Q: What does r²SCAN+SOC give for rhombohedral ScZrMnNi3 (R3m)?
A: The orbital moments (spins along c, Sc) is -0.005 μB and the orbital moments (spins along c, Ni) is 0.019 μB.

Task: estimate the r²SCAN+U result for orthorhombic VB4O7 (Cmcm) (temperature: 300 K).
Answer: frequency below which heat is carried in 100 nm grains (50%) 156 cm-1 and frequency below which heat is carried in 100 nm grains (90%) 429 cm-1

Task: estimate the HSE result for monoclinic C14H14N2O6Sn (C2/c).
Answer: theoretical least direct gap 4.24 eV, theoretical band gap with spin-orbit coupling 4.21 eV and theoretical least direct gap with spin-orbit coupling 4.24 eV

Task: estimate the r²SCAN+rVV10 result for SnSe2 (Fd-3m).
Answer: vibrational free energy (50 K) 25 meV/atom, vibrational free energy (100 K) 20 meV/atom, vibrational free energy (200 K) -4 meV/atom, vibrational free energy (298 K) -38 meV/atom, vibrational free energy (600 K) -188 meV/atom and vibrational free energy (1000 K) -446 meV/atom

Task: estimate the r²SCAN result for triclinic Mg2InO4 (P1).
Answer: energy of formation -2.25 eV/atom

Task: estimate the r²SCAN result for tetragonal NbNi8 (I4/mmm).
Answer: elastic constant (C11) 365 GPa, elastic constant (C12) 113 GPa, elastic constant (C13) 188 GPa, elastic constant (C33) 299 GPa, elastic constant (C44) 131 GPa and elastic constant (C66) 56.7 GPa

Q: What does PET-OMAD-S (machine-learned potential) give for monoclinic Zn2Ge2Bi3As (C2) (same cell size and shape as Zn2Sn2Bi3As)?
A: The lowest optical phonon at the zone centre (negative if imaginary) is 37.81 cm⁻¹.

Q: What does GGA-PBEsol give for the (001) surface of Sr2P (Fd-3m) (6.2 Å film)?
A: The surface energy is 0.44 J/m2.